First-principles data

Task: estimate the r²SCAN result for monoclinic Cs₂PbSn (C2/c).
Answer: volume of the unit cell 1609 Å³ and number of atoms in the cell 32

Task: estimate the r²SCAN result for ZrTa2AlC2 (P63/mmc).
Answer: volume of the unit cell (Z = 2) 167.1 Å³